Computed values

1. cubic Ti₃O₄ (space group Pm3̄m): r2SCAN+rVV10 cell volume V (7 atoms) 69.37 Å³, volume per atom 9.910 Å³
2. tetragonal TaSbO₅ (space group I4mm): DFT (PBEsol) cell volume V (14 atoms) 257.8 Å³, volume per atom 18.41 Å³
3. NbC (space group P63/mmc): r2SCAN meta-GGA volume of the conventional unit cell (Z = 2) 47.48 Å³
4. gamma-Fe2SiO4 (space group Fd-3m): SevenNet-l3i5 (machine-learned potential) volume of the conventional unit cell (56 atoms) 579.3 Å³
5. fischesserite Ag₃AuSe₂: r2SCAN+rVV10 unit cell volume 983.5 Å³, number of formula units Z 8, volume per atom 20.49 Å³
6. CaNiZn (space group P63/mmc): r2SCAN meta-GGA unit cell volume (6 atoms) 117.2 Å³
7. tetragonal CaIr₄Si₃ (space group P4/mmm): r2SCAN meta-GGA unit cell volume (8 atoms) 127.0 Å³, volume per atom 15.88 Å³
8. monoclinic Cd₃SnPb₂As₃Sb₃ (space group Cm): DFT (PBEsol) unit-cell volume 761.8 Å³, number of formula units Z 2
9. TaCl3 (space group C2/m): HSE06 hybrid DFT unit cell volume (Z = 4) 433.0 Å³
10. LiZnMnF6 (space group P321): PBE+U unit cell volume 312.9 Å³, number of atoms in the cell 27, volume per atom 11.59 Å³
11. orthorhombic Ge₂SCl₂ (space group Cmcm): r2SCAN meta-GGA volume of the unit cell 599.4 Å³, number of formula units Z 4
12. triclinic Cu₂RuO₆ (space group P1̄): r2SCAN meta-GGA conventional cell volume (72 atoms) 820.1 Å³